Computed values

[r2SCAN+rVV10] hexagonal InSn intermetallic (space group #191): volume of the conventional unit cell = 52.96 Å³, number of atoms in the cell = 2
[DFT-r2SCAN] zircon-type ScAsO4: volume of the conventional unit cell (24 atoms) = 279.4 Å³
[r2SCAN+rVV10] C15 KBi2: volume of the conventional unit cell = 846.0 Å³, number of atoms in the cell = 24
[r2SCAN+rVV10] monoclinic Y6CTe5 (space group #12): volume of the conventional unit cell = 647.3 Å³, number of formula units Z = 2
[DFT-r2SCAN] monoclinic magnesium niobium oxide Mg3Nb2O8 (space group #12): volume of the conventional unit cell = 306.3 Å³, number of formula units Z = 2
[DFT (LDA)] trigonal RuPt intermetallic (space group #164): volume of the conventional unit cell (Z = 2) = 56.12 Å³
[revPBE0] tetragonal CuAuCdSiTe4 (space group #82): volume of the conventional unit cell = 480.7 Å³, number of formula units Z = 2
[DFT-PBE] monoclinic Zr4Ti2NbMoSi8 (space group #8): volume of the conventional unit cell (32 atoms) = 522.6 Å³
[DFT-HSE06] monoclinic Cs2SeTeS (space group #9): volume of the conventional unit cell (Z = 4) = 848.4 Å³, volume per atom = 42.42 Å³
[PBE0] RbKF4 (space group P4/nbm): volume of the conventional unit cell = 220.7 Å³, number of formula units Z = 2
[SevenNet-l3i5 (machine-learned potential)] monoclinic CSi7 (space group #8): volume of the conventional unit cell (Z = 2) = 282.7 Å³, volume per atom = 17.67 Å³
[DFT-r2SCAN] Cu3Au-type ZrPt3: volume of the conventional unit cell (Z = 1) = 65.04 Å³
[DFT-r2SCAN] monoclinic Y4PdSeS2 (space group #10): volume of the conventional unit cell (Z = 1) = 181.1 Å³, volume per atom = 22.64 Å³
[DFT-r2SCAN] tetragonal barium indium oxide Ba3In2O6 (space group #139): volume of the conventional unit cell (Z = 2) = 382.4 Å³, volume per atom = 17.38 Å³
[DFT-HSE06] monoclinic Al2VO4(PO4) (space group #5): volume of the conventional unit cell = 424.6 Å³, number of formula units Z = 2
[PET-OMat-S (machine-learned potential)] tetragonal barium silver oxide BaAg2O2 (space group #141): volume of the conventional unit cell = 386.5 Å³, number of formula units Z = 4, volume per atom = 19.32 Å³